Simulation summary

According to r2SCAN, Ca3La2Ir2 (C2/m) has a worst-axis ρ_0λ of 52.4 ×10⁻¹⁶ Ω m².
According to r2SCAN, Sr3RuC4 (C2/m) has a worst-axis ρ_0λ of 208 ×10⁻¹⁶ Ω m².
At the r2SCAN level, Y3Ru2Ga3 (Cmcm) shows a worst-axis ρ_0λ of 31.8 ×10⁻¹⁶ Ω m².
According to r2SCAN, MnRh5Pd2 (I4/mmm) has a worst-axis ρ_0λ of 10.9 ×10⁻¹⁶ Ω m².
At the r2SCAN level, Zn6P5 (R-3c) shows a worst-axis ρ_0λ of 32.8 ×10⁻¹⁶ Ω m².
At the r2SCAN level, RuRh5Ga6 (Immm) shows a worst-axis ρ_0λ of 25.6 ×10⁻¹⁶ Ω m².
At the r2SCAN level, PtAg5 (Cmmm) shows a worst-axis ρ_0λ of 13.8 ×10⁻¹⁶ Ω m².
According to r2SCAN, AuZnGa4 (P222) has a worst-axis ρ_0λ of 15.2 ×10⁻¹⁶ Ω m².
According to r2SCAN, BaPdGaSn (R3m) has a worst-axis ρ_0λ of 29.8 ×10⁻¹⁶ Ω m².
At the r2SCAN level, Mg2RhGe (R3m) shows a worst-axis ρ_0λ of 207 ×10⁻¹⁶ Ω m².
According to r2SCAN, BaPt2CuZn4 (R-3m) has a worst-axis ρ_0λ of 29.5 ×10⁻¹⁶ Ω m².
At the r2SCAN level, NbNi3Al2 (P4/mmm) shows a worst-axis ρ_0λ of 11.8 ×10⁻¹⁶ Ω m².
According to r2SCAN, YThPd6 (P4/mmm) has a worst-axis ρ_0λ of 38.6 ×10⁻¹⁶ Ω m².
At the r2SCAN level, Ca2Au3Sn (Pmm2) shows a worst-axis ρ_0λ of 17.2 ×10⁻¹⁶ Ω m².
According to r2SCAN, Cu2Au4Ge (Cmmm) has a worst-axis ρ_0λ of 18.9 ×10⁻¹⁶ Ω m².
At the r2SCAN level, Ta2PtAl (P4mm) shows a worst-axis ρ_0λ of 18.5 ×10⁻¹⁶ Ω m².